Computed values

When MoPt2 (Immm) is calculated with MS-PBEl, the unit cell volume (6 atoms) is 89.12 Å³. We ran BEEF-vdW on CsCl-type LaIn (Pm-3m) and found that its unit cell volume (2 atoms) is 63.04 Å³. When CaIn₂Ge₂ (C2/m) is calculated with BEEF-vdW, the unit cell volume (10 atoms) is 264.4 Å³. When Cu2SiSe3 (Cc) is calculated with r2SCANh, the unit cell volume (Z = 4) is 495.8 Å³. We ran PET-OMAD-S (machine-learned potential) on Ba₂CuO₂I (R-3m) and found that its unit cell volume (hexagonal axes, Z = 3) is 487.1 Å³. When Ta₆C₂N (P312) is calculated with r²SCAN, the unit cell volume is 122.4 Å³, the number of atoms in the cell is 9 and the volume per atom is 13.60 Å³. We ran r²SCAN on Tl2ZnSe4 (I-4) and found that its unit cell volume (14 atoms) is 397.6 Å³ and its volume per atom is 28.40 Å³. We ran GGA-PBEsol on fcc copper and found that its unit cell volume (4 atoms) is 45.82 Å³. We ran LDA on AlB2-type hafnium diboride and found that its unit cell volume is 28.53 Å³, its number of formula units Z is 1 and its volume per atom is 9.510 Å³. When Ga5As4Sb (Imm2) is calculated with CHGNet 0.3.0 (machine-learned potential), the unit cell volume (20 atoms) is 498.7 Å³. When HfTaSe₂Te₂ (Cm) is calculated with r2SCAN+D3(BJ), the unit cell volume (12 atoms) is 311.8 Å³. When dimagnesium titanate (Mg₂TiO₄) (P-3m1) is calculated with rigid-ion Morse (force field), the unit cell volume (Z = 2) is 165.1 Å³. We ran LDA on PdNi3Si4 (Pm) and found that its unit cell volume is 98.46 Å³ and its number of atoms in the cell is 8. We ran r²SCAN on BaSr₂MgO (P4/mmm) and found that its unit cell volume (5 atoms) is 157.9 Å³ and its volume per atom is 31.58 Å³. We ran optPBE-vdW on AgSe₂O₅ (C2/c) and found that its unit cell volume (Z = 4) is 513.3 Å³. When Sr₂MgN₆C₆O₆ (R-3) is calculated with HISS, the unit cell volume (hexagonal axes, 63 atoms) is 662.7 Å³ and the volume per atom is 10.52 Å³.